Calculated properties

Formula & Space group & System & Functional & Result \\
\hline
intermetallic PrRuSn(100) & Pnma, orthorhombic & Pr-terminated, with Ru beneath & DFT-r2SCAN & outer atoms move out from slab middle (Pr) -0.18 Å \\
hafnium germanide Hf$_{3}$Ge$_{2}$ & P4/mbm, tetragonal & (100)-oriented surface, terminated by a half-occupied layer of Hf, with Ge beneath & DFT-r2SCAN & outer atoms move out from slab middle (Hf) -0.16 Å \\
Y4Zr3O12 & P-1 & (21-3) surface, ending in Y2ZrO6 over Zr & DFT-r2SCAN & outer atoms move out from slab middle (Zr) -0.37 Å; outer atoms move out from slab middle (Y) -0.25 Å \\
Na$_{2}$Te$_{2}$O$_{5}$ (sodium ditellurite) & C2/c, monoclinic & (001)-oriented surface, O-terminated, with Te, Na, 2 O, O, Te, Na, 2 O, Na, Te, O, 2 O, Na, Te, O and TeO beneath & DFT-r2SCAN & outer atoms move out from slab middle (O) -0.20 Å \\
scandium niobium oxide ScNb$_{2}$O$_{6}$ & P2$_{1}$/c, monoclinic & (100)-oriented surface, O-terminated, with Nb beneath & DFT-r2SCAN & outer atoms move out from slab middle (O) -0.08 Å \\
silver magnesium tin selenide Ag$_{2}$MgSnSe$_{4}$ & I$\bar{4}$2m, tetragonal & (001)-oriented surface, terminated by a half-occupied layer of Ag, with 2 Se beneath & r²SCAN+rVV10 & outer atoms move out from slab middle (Ag) -1.30 Å \\
Mg3V2O8 & Cmce & (010) surface, ending in half a plane of MgO2 over VO2 & DFT-r2SCAN & outer atoms move out from slab middle (Mg) -0.94 Å \\
Zr$_{3}$N$_{4}$ (trizirconium tetranitride) & Pnma, orthorhombic & (100)-oriented surface, ZrN-terminated, with N beneath & DFT-r2SCAN & outer atoms move out from slab middle (Zr) -0.17 Å; outer atoms move out from slab middle (N) 0.02 Å \\
Ba$_{2}$ZnTeO$_{6}$(111) & Fm$\bar{3}$m, cubic & terminated by a half-occupied layer of Zn, with BaO$_{3}$ beneath & DFT-r2SCAN & outer atoms move out from slab middle (Zn) -0.72 Å \\
BaZn$_{2}$Si$_{2}$O$_{7}$(110) & Cmcm, orthorhombic & terminated by 2 O, with Si beneath & DFT-r2SCAN & outer atoms move out from slab middle (O) -0.17 Å \\
hafnium titanium nitride Hf$_{4}$TiN$_{5}$ & I4/m, tetragonal & (100)-oriented surface, terminated by a half-occupied layer of TiN, with HfN beneath & DFT-r2SCAN & outer atoms move out from slab middle (Ti) -0.28 Å; outer atoms move out from slab middle (N) -0.10 Å \\
titanium vanadium oxide TiVO$_{4}$ & P2$_{1}$/c, monoclinic & (10$\bar{1}$)-oriented surface, terminated by 2 O, with TiV beneath & r²SCAN+U & outer atoms move out from slab middle (O) 0.05 Å \\
intermetallic SrPt$_{4}$Ag(100) & F$\bar{4}$3m, cubic & terminated by a half-occupied layer of Ag, with 2 Pt beneath & DFT-r2SCAN & outer atoms move out from slab middle (Ag) -0.40 Å \\
delta-AuSn(10$\bar{1}$1) & P6$_{3}$/mmc, hexagonal & terminated by a half-occupied layer of Au, with Sn beneath & DFT-r2SCAN & outer atoms move out from slab middle (Au) -0.75 Å \\
barium erbium chloride Ba$_{2}$ErCl$_{7}$ & P2$_{1}$/c, monoclinic & (001)-oriented surface, Cl-terminated, with Ba, Cl and Cl beneath & r²SCAN+rVV10 & outer atoms move out from slab middle (Cl) -0.06 Å \\
Ge$_{2}$TeSe(10$\bar{1}$4) & R$\bar{3}$m, rhombohedral & Ge$_{2}$TeSe-terminated, with Ge$_{2}$TeSe beneath & DFT-r2SCAN & outer atoms move out from slab middle (Ge) -0.10 Å; outer atoms move out from slab middle (Te) 0.13 Å; outer atoms move out from slab middle (Se) -0.02 Å \\